Simulation summary

- zircon-type DyVO₄: HSE03 net magnetic moment μ 0.83 μB per atom
- MgCd2STe2 (Cm): r2SCAN cell volume per atom 31.0 Å³ per atom
- 2H-MoS2 (P63/mmc), C on S's site next to C on S's site: HSE06 pair binding energy (energy released on pairing) for EF at the VBM 0.72 eV, pair binding energy (energy released on pairing) for EF at midgap 0.92 eV, pair binding energy (energy released on pairing) for EF at the CBM 0.72 eV, pair binding energy (energy released on pairing) for neutral defects 0.72 eV
- monoclinic Cu₂ZnSiSe₂S₂ (C2): r2SCAN E above hull 10 meV/atom, cohesive energy 3.69 eV atom⁻¹, density ρ 4.73 g/cm3
- Sc4RhZn3 (Pmmm): r2SCAN electron occupation of the 3d subshell per scandium atom 2.0, DOS-weighted average of E − EF over occupied Sc 3d states -1.77 eV, electron occupation of the 4d subshell per rhodium atom 8.4, DOS-weighted average of E − EF over occupied Rh 4d states -2.73 eV, electron occupation of the 3d subshell per zinc atom 9.9, DOS-weighted average of E − EF over occupied Zn 3d states -7.26 eV
- cubic NaMoTl₂F₆ (Fm3̄m), -1% biaxial strain in the (111) plane: HSE06 (remark: without LO-TO splitting) highest Γ-point phonon frequency 529 1/cm
- TaMoS2Se2, I substituting for S (next to 2 Mo and 1 Ta) in a sheet, 1 in 12: r2SCAN (remark: doubtful) electron work function 5.62 eV
- rhombohedral AgCNS (R3m), +0.5% uniaxial strain along [1-100]: PBEsol static dielectric constant κ 5.7
- orthorhombic CaSc₂O₄ (Pnma), holes: HSE06 + SOC peak thermoelectric power factor per relaxation time at 300 K 9.7 ×10¹⁰ W/(m K² s), peak thermoelectric power factor per relaxation time at 600 K 24 ×10¹⁰ W/(m K² s), peak thermoelectric power factor per relaxation time at 900 K 34 ×10¹⁰ W/(m K² s)
- monoclinic C₈H₆N₂O (P2₁/c): r²SCAN+rVV10 n-type DOS effective mass 6.9 m_0, effective density of states for electrons at T = 300 K 4.5e+20 cm^-3, ΔE to next CB 0.00 eV, hole effective mass mh* 17 m_0, valence band DOS mass 13 m_0, effective density of states at the valence band edge at 300 K 1.2e+21 cm^-3
- trigonal Zn₂₆SnTe₂₇ (P3m1): r²SCAN+rVV10 density ρ 5.68 g/cm3, ΔE vs. competing phases 28 meV/atom, cohesive energy 2.60 eV atom⁻¹
- tetragonal AgCd₂AlTe₄ (I4̄2m): derived from G0W0 from HSE06 ΔEg (G₀W₀ − HSE06) 0.36 eV
- alpha-CaZn₂(PO₄)₂: r2SCAN mass-specific isochoric heat capacity at 298 K 0.610 J/(g K)
- trigonal Sr₆N₃H₂Br (P3̄m1): HSE06 calculated energy band gap 2.82 eV
- Ag2Ga5 (C2/m): r2SCAN C_abs/V of a small sphere in water (400–700 nm) 7.2 μm²/μm³, C_abs/V of a small sphere in water (700–1350 nm) 1.9 μm²/μm³
- orthorhombic K₃Cu₅Se₅ (C222₁): r²SCAN+rVV10 density ρ 3.86 g/cm3, ΔE vs. competing phases 117 meV/atom, cohesive energy 3.41 eV atom⁻¹, N(EF) 0.25 per eV per atom
- cubic Li₁₃In₃ (Fd3̄m): r2SCAN perceptual lightness L* 86, CIELAB a* 7, CIELAB b* 16, chroma in the CIE L*a*b* colour space 18
- hexagonal Nb₄InZnC₂ (P6̄m2): HSE06 DOS within ~0.2 eV of EF 0.320 states/eV per atom
- 2H-CuScO₂ (P6₃/mmc), O vacancy: r²SCAN with HSE06 band edges (remark: further charges may be stable) emission bandwidth at 300 K for electron capture by a center of charge +1 0.43 eV
- tetragonal Ba₂AgLiTe₂F₂ (P4̄m2): r2SCAN cell volume per atom 24.9 Å³ per atom
- orthorhombic HfCu₇Al₅ (Imm2): r2SCAN free-carrier plasma energy without interband screening 4.76 eV, minimum unscreened plasma energy over polarizations 4.13 eV, energy of the lowest-lying plasmon 16.59 eV, plasmonic FOM (−Re ε/Im ε) at 633 nm 0.20, absorptance averaged over the solar spectrum in the opaque limit 36 %, T_lum (film thickness 10 nm) 22 %
- K3Ce2ScSe6 (C2/m): r²SCAN+rVV10 shifted to the HSE06 gap index of refraction at 589 nm for light polarized perpendicular to the ab-plane 2.08, refractive index along the b axis at 589 nm 2.22, RI at 589 nm (along a) 2.22
- triclinic C₉H₁₂Cl₂NO₄P (P1̄): r²SCAN+rVV10 shifted to the HSE06 gap index of refraction at 589 nm along a principal axis tilted 39° from b 1.58, index of refraction at 589 nm along a principal axis tilted 51° from b 1.79, RI at 589 nm (5° from the c axis) 2.17
- HfO2 (Pca21), La on Hf's site next to La on Hf's site: r2SCAN (remark: the host may rearrange around La_Hf–La_Hf(+2); the host may rearrange around La_Hf(+1)) pair binding energy (energy released on pairing) for (La_Hf–La_Hf)²⁺ formed from La_Hf⁺ + La_Hf⁺ -0.01 eV
- Heusler Au₂HfIn: PBEsol + SOC phonon energy ħω below which 50% of the resistivity ρ(77 K) arises 5.5 meV
- tetragonal HfAgSi₂ (P4/nmm): HSE06 lowest optical-branch frequency at the BZ center (negative for an imaginary mode) 61.57 1/cm
- trigonal VZr₂S₃Se₃ (P3m1): rVV10 net magnetic moment μ 0.12 μB per atom
- Ca4PdAg3 (Pmm2): r2SCAN electronic density of states at the Fermi level N(EF) 0.45 per eV per atom
- rhombohedral La₂O₃ (R3̄c), electrons: r²SCAN + SOC absolute Seebeck coefficient S(T = 900 K) at doping level N = 1e+18 cm⁻³ -638 μV K⁻¹, absolute Seebeck coefficient S(T = 900 K) at doping level N = 1e+19 cm⁻³ -442 μV K⁻¹, absolute Seebeck coefficient S(T = 900 K) at doping level N = 1e+20 cm⁻³ -258 μV K⁻¹, absolute Seebeck coefficient S(T = 900 K) at doping level N = 1e+21 cm⁻³ -140 μV K⁻¹
- trigonal VBO₄ (P3₁21): r2SCAN minimum optical vibrational frequency 55 1/cm, width of the negative-permittivity region between 770 and 1250 cm⁻¹ 289 1/cm
- CdZn4O5 (I-4m2), F on O's site, site 4f at 0 0.5 0.06, in the growth that favours it most: r²SCAN with HSE06 band edges (remark: further charges may be stable) charge-state +1 formation energy (EF at the VB maximum) -1.56 eV
- SiSnGaInOx glass (Si:Sn:Ga:In = 30:27:23:20): r²SCAN+rVV10 (remark: a learned potential made the glass) density ρ 5.10 g/cm3